First-principles data

Calculations on Pb₂Se₃Si₂Te₃ (Cm) with rVV10 yield a unit-cell volume of 585.6 Å³ and a number of formula units Z of 2.
With DFT (PBEsol), we obtain for AgF₄Li (P2₁/c) a cell volume (24 atoms) of 321.3 Å³.
With PBE+D4, we obtain for AlAs₄Ga₄Sb (Imm2) a unit-cell volume (20 atoms) of 477.3 Å³ and a volume per atom of 23.86 Å³.
With PET-OMat-S+D3(BJ) (machine-learned potential), we obtain for Ge₃S₅Se (P3m1) a unit cell volume (9 atoms) of 182.1 Å³ and a volume per atom of 20.24 Å³.
With PET-MAD-S 1.6 (machine-learned potential), we obtain for Ag₉Zn (Pmmm) a conventional cell volume of 171.1 Å³ and a number of formula units Z of 1.
With DFT (PBEsol), we obtain for Ge₂NY₄ (I4/mmm) a cell volume V of 310.7 Å³ and a number of atoms in the cell of 14.
With MACE-MPA-0 (machine-learned potential), we obtain for CoNi₄ (I4/m) a cell volume V (Z = 2) of 109.6 Å³ and a volume per atom of 10.96 Å³.
Calculations on BiGaS₂Te (Imm2) with DFT (PBEsol) yield a conventional cell volume of 616.2 Å³ and a number of atoms in the cell of 20.
Calculations on Hg3S2Se (Cm) with Stillinger-Weber (force field) yield a unit cell volume of 625.8 Å³, a number of atoms in the cell of 24 and a volume per atom of 26.08 Å³.
Calculations on AgCuSrZn (R3m) with r2SCAN meta-GGA yield a unit cell volume (hexagonal axes) of 269.4 Å³ and a number of atoms in the cell of 12.
Calculations on CdSSe₂Zn₂ (Imm2) with DFT (PBEsol) yield a unit cell volume of 276.2 Å³ and a number of atoms in the cell of 12.
Calculations on C₁₀H₁₂N₂O₈Te₂ (P1̄) with HSE06+D3 yield a cell volume (34 atoms) of 371.9 Å³.
With r2SCAN meta-GGA, we obtain for cubic perovskite CdO₃Ti (Pm3̄m) a conventional cell volume of 57.11 Å³, a number of atoms in the cell of 5 and a volume per atom of 11.42 Å³.
Calculations on Rb2PBr5 (I4mm) with DFT (PBEsol) yield a unit-cell volume of 550.7 Å³, a number of atoms in the cell of 16 and a volume per atom of 34.42 Å³.
Calculations on Co₂FeGe₈Ni (Immm) with r2SCAN meta-GGA yield a unit cell volume of 401.3 Å³, a number of atoms in the cell of 24 and a volume per atom of 16.72 Å³.
Calculations on Na2CuBi (Cmcm) with SevenNet-0 (machine-learned potential) yield a unit-cell volume of 415.9 Å³ and a number of formula units Z of 4.
With rMS-RPBEl, we obtain for GaIr₂LaSi (I4mm) a cell volume V (10 atoms) of 181.2 Å³ and a volume per atom of 18.12 Å³.
With HSE06 hybrid DFT, we obtain for A15 GeV₃ a volume of the unit cell (8 atoms) of 107.0 Å³.
Calculations on Au₃KNa₂P₂ (R3̄m) with DFT-LDA yield a cell volume (hexagonal axes) of 521.3 Å³ and a number of atoms in the cell of 24.
Calculations on BiNbO₄ (P4̄m2) with MACE-MPA-0 (machine-learned potential) yield a unit cell volume (Z = 1) of 75.55 Å³ and a volume per atom of 12.59 Å³.
With EAM (force field), we obtain for Fe (Fm3̄m) a unit cell volume (4 atoms) of 46.88 Å³ and a volume per atom of 11.72 Å³.
Calculations on Zr6N6Te2S (P-31m) with DFT (PBEsol) yield a unit cell volume of 235.6 Å³ and a number of formula units Z of 1.
With rev-vdW-DF2, we obtain for BiInO₆Sr₂ (R3̄) a volume of the unit cell (hexagonal axes) of 434.4 Å³ and a number of formula units Z of 3.
With r2SCAN meta-GGA, we obtain for TmHgO (P4/nmm) a cell volume of 111.7 Å³, a number of atoms in the cell of 6 and a volume per atom of 18.62 Å³.